1. Ba2FeBiO6 [Fm-3m]: r²SCAN (remark: not the ground state) net magnetic moment 3.05 μB per formula unit
2. Mn1 O3 V1 [P1]: HSE magnetic moment 6.0 μB/formula unit
3. Fe3 Mn6 Se10 [C222]: r²SCAN total spin moment 16.00 μB/formula unit
4. Mn2Al3Si3O11(OH)3 [P21/m]: optB88-vdW (remark: in its own antiferromagnetic order) total magnetic moment 0.00 μB per formula unit
5. N4 O1 Ta2 Ti1 [Cmcm]: HSE total magnetic moment 0.00 μB/formula unit
6. Fe1 Ir3 Ru1 [C2/m]: DFT-LDA (remark: other calculations of this phase find no net moment) total spin moment per formula unit 1.99 μB
7. As1 B1 Ba1 F10 [Pnma]: r²SCAN total spin moment 0.00 μB per formula unit
8. I4 Rb1 Y1 [C2/c]: r2SCAN+rVV10 magnetic moment per formula unit 0.00 μB
9. Fe1 Mn2 Sn1 [P4/mmm]: PBEsol+SOC (remark: other calculations of this phase find no net moment) magnetic moment 6.13 μB/formula unit
10. Al1 Cu1 O6 Si2 [C2/c]: r²SCAN magnetic moment per formula unit 0.00 μB
11. Cd1 Co3 O4 [P3m1]: r²SCAN (remark: another spin order may be lower) magnetic moment 9.01 μB per formula unit
12. Mo1 Pd2 [Immm]: r²SCAN total magnetic moment 0.00 μB per formula unit